## PdSbF6 (No. 225)
DFT-r2SCAN results
interband imaginary permittivity ε″ at 0.5 eV: 22
interband imaginary permittivity ε″ at 0.75 eV: 9.4
interband imaginary permittivity ε″ at 1 eV: 5.6
interband imaginary permittivity ε″ at 1.25 eV: 1.5
interband imaginary permittivity ε″ at 1.5 eV: 0.40
interband imaginary permittivity ε″ at 2 eV: 0.48

## W8Cr (I4/mmm)
DFT-r2SCAN results
interband imaginary permittivity ε″ at 0.5 eV: 44
interband imaginary permittivity ε″ at 0.75 eV: 34
interband imaginary permittivity ε″ at 1 eV: 23
interband imaginary permittivity ε″ at 1.25 eV: 21
interband imaginary permittivity ε″ at 1.5 eV: 24
interband imaginary permittivity ε″ at 2 eV: 26